Calculated properties

When TlBiS2 (space group R-3m) is calculated with DFT-r2SCAN, the volume of the unit cell (hexagonal axes) is 327.8 Å³, the number of atoms in the cell is 12 and the volume per atom is 27.32 Å³.

When C2S4F2 (space group P-1) is calculated with PBE+D3, the volume of the unit cell (8 atoms) is 155.6 Å³.

We ran DFT-r2SCAN on Zr6C2N (space group P-3m1) and found that its volume of the unit cell (Z = 4) is 617.0 Å³.

When Ga2TeSe (space group P4/mbm) is calculated with DFT-PBE, the volume of the unit cell (16 atoms) is 420.7 Å³.

When LaAu2Si2 (space group Fmmm) is calculated with DFT-PBEsol, the volume of the unit cell (20 atoms) is 381.3 Å³.

We ran r2SCAN+SOC on ordered PdSi0.25Ge0.75 (space group P2_1/m) and found that its volume of the unit cell is 252.8 Å³ and its number of atoms in the cell is 16.

When anatase-type SnO2 (space group I41/amd) is calculated with DFT-PBEsol, the volume of the unit cell (12 atoms) is 166.0 Å³.

We ran SevenNet-0 (machine-learned potential) on Nb3CoPd2Ge3 (space group Amm2) and found that its volume of the unit cell (18 atoms) is 281.7 Å³.

We ran r2SCAN+rVV10 on NiCoMnMo4B7N7SeS7Cl6 (space group P-3) and found that its volume of the unit cell (70 atoms) is 1129 Å³.

We ran PET-OMat-S (machine-learned potential) on LaNi2P2 (space group I4/mmm) and found that its volume of the unit cell is 155.7 Å³ and its number of formula units Z is 2.

When Ag2Mn2Fe(PO4)3 (space group C2) is calculated with r2SCAN+U, the volume of the unit cell (Z = 4) is 919.2 Å³ and the volume per atom is 11.49 Å³.

When Y5AlSn2 (space group I4/mcm) is calculated with DFT-r2SCAN, the volume of the unit cell (Z = 4) is 911.7 Å³.

When BaSrMnTe3 (space group Pnma) is calculated with r2SCAN+rVV10, the volume of the unit cell is 829.7 Å³ and the number of atoms in the cell is 24.

When germanium carbide (GeC) (space group P-6m2) is calculated with MACE-MPA-0+D3(BJ) (machine-learned potential), the volume of the unit cell is 49.68 Å³ and the number of atoms in the cell is 4.

When cubic LAO is calculated with DFT (LDA), the volume of the unit cell (5 atoms) is 52.44 Å³.

When inverse perovskite Sr3PbO is calculated with DFT (LDA), the volume of the unit cell (5 atoms) is 129.9 Å³.